1. Al4 W3 (I4/mmm): r2SCAN interband ε2 at 3 eV 16, interband ε2 at 5 eV 19
2. hafnium tritelluride (HfTe3) (P21/m): r2SCAN high-energy cut-off of the phonon spectrum 25 meV
3. zincblende cadmium selenide (F-43m): AMSET without the carriers' screening of phonons (r²SCAN's bands fitted to HSE06's, with spin-orbit coupling) AMSET electron drift mobility at T = 600 K 170 cm² V⁻¹ s⁻¹, AMSET-calculated power factor (PF) at 600 K, maximised over electron concentration 3.9 μW/(cm K²), n-type Seebeck coefficient S (10¹⁹ cm⁻³, 600 K, AMSET) -139 uV/K, zT_max (n-type, 600 K, assumed κ_lat) 0.19, electron mobility μe at 600 K along the second-highest-mobility axis (AMSET) 170 cm² V⁻¹ s⁻¹, intrinsic electron–polar-phonon scattering rate at 600 K 77.8 per ps
4. Fe4 Ga3 Zn1 (R-3m): r2SCAN enthalpy of formation 0.09 eV atom⁻¹
5. Se5 Ti1 (Cmcm): r²SCAN+D4 calculated Eg 0.00 eV
6. full-Heusler Co2FeGa(110) contact on orthorhombic GdScO3(001): r²SCAN+rVV10 with HSE06 band edges (remark: this method failed a lab check: a barrier's change between two metals on one substrate; 4f levels left out) n-SBH 3.10 eV, p-SBH 3.18 eV
7. stibnite-type bismuth sulfide: DD-RSH-CAM calculated Eg 2.12 eV [experiment: band gap = 1.25 eV (orthorhombic)]
8. Hf3 N4 W1 (Cmmm): PBEsol mean atomic volume 11.0 Å3/atom